First-principles data

| Crystal | Space group | Theory | Remark | Total magnetic moment per formula unit [μB] |
|---|---|---|---|---|
| Ni2Pt3 | R-3m | DFT (r2SCAN) | - | 0.00 |
| Tl₈CaO₅ | R3̄m | DFT (r2SCAN) | - | 0.00 |
| MnAl | Pm-3m | DFT (LDA) | another spin order may be lower | 1.80 |
| Co₇Si₆O₁₂Cl₁₄ | P3̄ | r2SCAN+U+rVV10 | - | 0.00 |
| CrNiAuPd | Pmmm | PBEsol+SOC | another spin order may be lower | 3.17 |
| V₂CoNi₄ | C2/m | DFT (r2SCAN) | the magnetic order is undecided | 1.24 |
| InAl4N5 | Cc | hybrid DFT (HSE06) | - | 0.00 |
| CaVBr₅Cl | P1 | DFT (r2SCAN) | another spin order may be lower | 1.00 |
| rutile-type CoO₂ | - | DFT (r2SCAN) | - | 1.00 |
| 2H-PbI₂ | - | r2SCAN+rVV10 | - | 0.00 |
| MgPd₂Sn₂ | Pmmn | DFT (r2SCAN) | - | 0.00 |
| CrNbO₃ | R3̄c | SCAN | another spin order may be lower | 5.00 |
| YCo2Zn | Pmma | DFT (r2SCAN) | another spin order may be lower | 3.01 |
| Ti3RhC2 | P63/mmc | DFT (LDA) | - | 0.00 |
| Rb₂CdO₂ | Pbcn | r2SCAN+rVV10 | - | 0.00 |
| SrTiNb₂N₅ | Cmcm | DFT (r2SCAN) | - | 0.00 |
| IrAl₆ | Cmcm | DFT-PBEsol | - | 0.00 |
| In₂Ga₂Sn₅S₁₆ | P3̄m1 | HSE06+D3 | - | 0.00 |
| rock-salt CrN | - | DFT (r2SCAN) | not the ground state | 2.94 |
| Pd₂Fe₇ | P3̄1m | DFT (LDA) | another spin order may be lower | 19.39 |
| W2NiIr4Ga | P4/mmm | DFT (r2SCAN) | - | 0.00 |
| Ba₄SrSn₅O₁₅ | P4/mmm | r2SCAN+rVV10 | - | 0.00 |
| Hf2VS2Se4 | P3m1 | DFT (LDA) | another spin order may be lower | 1.07 |
| NiSnF6 | R-3 | r2SCAN+U | - | 0.00 |
| VNi₂Rh | Pmmn | DFT (r2SCAN) | - | 0.00 |
| Mn2Fe5In | I4/mmm | PBEsol+SOC | another spin order may be lower | 11.67 |
| half-Heusler TiPtGe | - | r2SCAN+rVV10 | - | 0.00 |
| NaTlF₂ | R3̄m | DFT (r2SCAN) | - | 0.00 |
| Cd₃Zn₂TeSe₄ | P1 | HSE06+D3 | - | 0.00 |
| Nd₂O₃ | Ia3̄ | r2SCAN0 | 4f moments left out | 0.00 |
| CeCuAl3 | Fmm2 | DFT-PBEsol | another spin order may be lower | 0.61 |
| α-WB | - | DFT (r2SCAN) | - | 0.00 |